Computed values

At the DFT-r2SCAN level, MnCo2GaC [P4/mmm] shows an energy above hull of 160 meV/atom, a cohesive energy of 4.65 eV/atom, a states at Fermi level of 0.41 per eV per atom, an unenhanced Sommerfeld coefficient of 4.85 mJ/(mol K²) and a density of 7.63 g/cm³.

At the DFT-r2SCAN level, tetragonal CaSi2 shows an energy above hull of 24 meV/atom, a cohesive energy of 4.21 eV/atom, a states at Fermi level of 0.25 per eV per atom, an unenhanced Sommerfeld coefficient of 1.77 mJ/(mol K²) and a density of 2.61 g/cm³. Experiment gives it a density of 2.58 g/cm³ (α-ThSi2 type, high-pressure high-temperature synthesised form, X-ray diffraction).

At the DFT-r2SCAN level, Au4InGe [C2/m] shows an energy above hull of 69 meV/atom, a cohesive energy of 3.35 eV/atom, a states at Fermi level of 0.28 per eV per atom, an unenhanced Sommerfeld coefficient of 4.02 mJ/(mol K²), a density of 13.41 g/cm³ and a formation energy with spin-orbit coupling of -0.027 eV/atom.

At the DFT-r2SCAN level, Y6Si5 [Ibam] shows an energy above hull of 116 meV/atom, a cohesive energy of 5.11 eV/atom, a states at Fermi level of 0.49 per eV per atom, an unenhanced Sommerfeld coefficient of 12.8 mJ/(mol K²) and a density of 4.27 g/cm³.

According to DFT-r2SCAN, NbCo4Ni [F-43m] has an energy above hull of 80 meV/atom, a cohesive energy of 5.01 eV/atom, a states at Fermi level of 1.18 per eV per atom, an unenhanced Sommerfeld coefficient of 16.68 mJ/(mol K²) and a density of 8.94 g/cm³.

At the DFT-r2SCAN level, Sc2MnRh9 [P4/mmm] shows an energy above hull of 13 meV/atom, a cohesive energy of 5.52 eV/atom, a states at Fermi level of 0.78 per eV per atom, an unenhanced Sommerfeld coefficient of 22.1 mJ/(mol K²) and a density of 10.26 g/cm³.

According to DFT-r2SCAN, Zr2NbB6 [P6/mmm] has an energy above hull of 2 meV/atom, a cohesive energy of 7.07 eV/atom, a states at Fermi level of 0.20 per eV per atom, an unenhanced Sommerfeld coefficient of 4.32 mJ/(mol K²) and a density of 6.34 g/cm³.

At the DFT-r2SCAN level, Y4CuZn2Ga [R-3m] shows an energy above hull of 36 meV/atom, a cohesive energy of 3.68 eV/atom, a states at Fermi level of 0.77 per eV per atom, an unenhanced Sommerfeld coefficient of 14.56 mJ/(mol K²) and a density of 5.78 g/cm³.

At the DFT-r2SCAN level, Sc2ZrCo2 [C2/c] shows an energy above hull of 151 meV/atom, a cohesive energy of 4.76 eV/atom, a states at Fermi level of 0.80 per eV per atom, an unenhanced Sommerfeld coefficient of 9.40 mJ/(mol K²) and a density of 5.58 g/cm³.

According to DFT-r2SCAN, Hf2V4Fe3C3 [C2/c] has an energy above hull of 57 meV/atom, a cohesive energy of 6.19 eV/atom, a states at Fermi level of 0.55 per eV per atom, an unenhanced Sommerfeld coefficient of 15.5 mJ/(mol K²), a density of 8.71 g/cm³ and a formation energy with spin-orbit coupling of -0.499 eV/atom.

At the DFT-r2SCAN level, Zr2Pd2P3 [C2/m] shows an energy above hull of 38 meV/atom, a cohesive energy of 5.32 eV/atom, a states at Fermi level of 0.26 per eV per atom, an unenhanced Sommerfeld coefficient of 4.34 mJ/(mol K²) and a density of 6.90 g/cm³.

At the DFT-r2SCAN level, RbLaCu2P2 [P-3m1] shows an energy above hull of 0.0 meV/atom, a cohesive energy of 4.03 eV/atom, a states at Fermi level of 0.13 per eV per atom, an unenhanced Sommerfeld coefficient of 1.80 mJ/(mol K²) and a density of 5.10 g/cm³.

At the DFT-r2SCAN level, LaNiZnN [P4/nmm] shows an energy above hull of 62 meV/atom, a cohesive energy of 4.54 eV/atom, a states at Fermi level of 0.20 per eV per atom, an unenhanced Sommerfeld coefficient of 1.92 mJ/(mol K²) and a density of 7.13 g/cm³.

According to DFT-r2SCAN, Ag2Mn2AlS6 [C2/m] has an energy above hull of 46 meV/atom, a cohesive energy of 3.78 eV/atom, a states at Fermi level of 0.19 per eV per atom, an unenhanced Sommerfeld coefficient of 4.8 mJ/(mol K²) and a density of 4.45 g/cm³.

At the DFT-r2SCAN level, VFe3Si2 [P-3m1] shows an energy above hull of 18 meV/atom, a cohesive energy of 4.99 eV/atom, a states at Fermi level of 0.25 per eV per atom, an unenhanced Sommerfeld coefficient of 3.60 mJ/(mol K²) and a density of 7.07 g/cm³.

According to DFT-r2SCAN, MgPd5Al6 [Cmmm] has an energy above hull of 78 meV/atom, a cohesive energy of 4.38 eV/atom, a states at Fermi level of 0.26 per eV per atom, an unenhanced Sommerfeld coefficient of 7.2 mJ/(mol K²) and a density of 6.78 g/cm³.

According to r2SCAN+rVV10, FrGdCuS3 [Cmcm] has an energy above hull of 30 meV/atom, a states at Fermi level of 0.40 per eV per atom, an unenhanced Sommerfeld coefficient of 5.70 mJ/(mol K²) and a density of 5.53 g/cm³.

According to DFT-r2SCAN, LuMn2 [Cmcm] has an energy above hull of 15 meV/atom, a cohesive energy of 3.70 eV/atom, a states at Fermi level of 0.72 per eV per atom, an unenhanced Sommerfeld coefficient of 5.13 mJ/(mol K²) and a density of 8.63 g/cm³.

According to DFT-r2SCAN, Sc3Ag4Al4 [Immm] has an energy above hull of 36 meV/atom, a cohesive energy of 3.79 eV/atom, a states at Fermi level of 0.51 per eV per atom, an unenhanced Sommerfeld coefficient of 13.3 mJ/(mol K²) and a density of 5.54 g/cm³.

According to DFT-r2SCAN, AgAu4Sn [C2/m] has an energy above hull of 61 meV/atom, a cohesive energy of 3.33 eV/atom, a states at Fermi level of 0.30 per eV per atom, an unenhanced Sommerfeld coefficient of 4.32 mJ/(mol K²), a density of 15.22 g/cm³ and a formation energy with spin-orbit coupling of -0.014 eV/atom.

At the DFT-r2SCAN level, Sc6NiAl2 [P-62m] shows an energy above hull of 23 meV/atom, a cohesive energy of 4.35 eV/atom, a states at Fermi level of 0.73 per eV per atom, an unenhanced Sommerfeld coefficient of 15.48 mJ/(mol K²) and a density of 3.36 g/cm³.

At the r2SCAN+rVV10 level, MnRhSe2 [Pmm2] shows an energy above hull of 244 meV/atom, a cohesive energy of 4.11 eV/atom, a states at Fermi level of 0.74 per eV per atom, an unenhanced Sommerfeld coefficient of 7.00 mJ/(mol K²) and a density of 6.38 g/cm³.

At the DFT-r2SCAN level, WNi15Al4 [P4/mmm] shows an energy above hull of 1 meV/atom, a cohesive energy of 4.96 eV/atom, a states at Fermi level of 0.43 per eV per atom, an unenhanced Sommerfeld coefficient of 20.2 mJ/(mol K²), a density of 8.78 g/cm³ and a formation energy with spin-orbit coupling of -0.356 eV/atom.

At the DFT-r2SCAN level, Sc2Ni12Ge7 [P-6] shows an energy above hull of 0.0 meV/atom, a cohesive energy of 4.79 eV/atom, a states at Fermi level of 0.38 per eV per atom, an unenhanced Sommerfeld coefficient of 18.7 mJ/(mol K²) and a density of 7.93 g/cm³.

At the DFT-r2SCAN level, Y2Co2Si [C2/c] shows an energy above hull of 88 meV/atom, a cohesive energy of 4.87 eV/atom, a states at Fermi level of 0.47 per eV per atom, an unenhanced Sommerfeld coefficient of 5.60 mJ/(mol K²) and a density of 6.06 g/cm³.

According to DFT-r2SCAN, La3Au4Ge4 [C2/m] has an energy above hull of 0.0 meV/atom, a cohesive energy of 4.56 eV/atom, a states at Fermi level of 0.33 per eV per atom, an unenhanced Sommerfeld coefficient of 8.6 mJ/(mol K²), a density of 9.96 g/cm³ and a formation energy with spin-orbit coupling of -0.850 eV/atom.

According to DFT-r2SCAN, SmNiO3 [Pnma] has an energy above hull of 0.0 meV/atom, a states at Fermi level of 0.11 per eV per atom, an unenhanced Sommerfeld coefficient of 1.30 mJ/(mol K²), a density of 7.88 g/cm³ and a net moment without 4f moments of 1 μB per formula unit.

At the r2SCAN+rVV10 level, ScMgBi2 [R3m] shows an energy above hull of 118 meV/atom, a cohesive energy of 3.22 eV/atom, a states at Fermi level of 0.49 per eV per atom, an unenhanced Sommerfeld coefficient of 4.56 mJ/(mol K²), a density of 7.27 g/cm³ and a formation energy with spin-orbit coupling of -0.434 eV/atom.

At the r2SCAN+rVV10 level, KPb2Cl6 [P42/mnm] shows an energy above hull of 111 meV/atom, a cohesive energy of 3.09 eV/atom, a states at Fermi level of 0.28 per eV per atom, an unenhanced Sommerfeld coefficient of 6.03 mJ/(mol K²), a density of 3.77 g/cm³ and a formation energy with spin-orbit coupling of -1.355 eV/atom.

At the DFT-r2SCAN level, Li4Pa3NpSe8 [R-3m] shows an energy above hull of 33 meV/atom, a cohesive energy of 4.68 eV/atom, a states at Fermi level of 0.22 per eV per atom, an unenhanced Sommerfeld coefficient of 8.5 mJ/(mol K²), a density of 6.96 g/cm³ and a formation energy with spin-orbit coupling of -1.535 eV/atom.

According to DFT-r2SCAN, Nb4MoSi3 [I4/mcm] has an energy above hull of 10 meV/atom, a cohesive energy of 6.34 eV/atom, a states at Fermi level of 0.61 per eV per atom, an unenhanced Sommerfeld coefficient of 11.52 mJ/(mol K²) and a density of 7.34 g/cm³.

At the DFT-r2SCAN level, CaAg3In2 [P63/mmc] shows an energy above hull of 49 meV/atom, a cohesive energy of 2.83 eV/atom, a states at Fermi level of 0.43 per eV per atom, an unenhanced Sommerfeld coefficient of 6.00 mJ/(mol K²) and a density of 7.56 g/cm³.